First-principles data

PbZrO3 (Pbam), Cl on O's site, site 4f at 0 0.5 0.27 | HSE06 | charge-state transition level (+/-) referenced to the VBM 3.73 eV | charge-state transition level (+/-) under the CBM 0.16 eV
Al₅C₃N (No. 186), carbon antisite on the nitrogen site (CN) | HSE06 | charge-state transition level (0/-) referenced to the VBM 0.16 eV | charge-state transition level (0/-) under the CBM 1.47 eV
fergusonite YNbO₄, chlorine replacing oxygen (ClO), site (0.16, 0.29, 0.66), multiplicity 8, Wyckoff letter f | r²SCAN with HSE06 band edges (remark: further charges may be stable) | charge-state transition level (+/0) referenced to the VBM 3.82 eV | charge-state transition level (+/0) under the CBM 1.42 eV
InGaZnO₄ (No. 10), tin–fluorine complex (Sn_Ga–Fᵢ), long-range-ordered alloy | r²SCAN | charge-state transition level (+/0) referenced to the VBM -0.18 eV